DFT results

Al2InZn2, film, in (100) orientation,, thickness t ≈ 10 Å (ordered-cell indices) by DFT (PBEsol) → work function 4.44 eV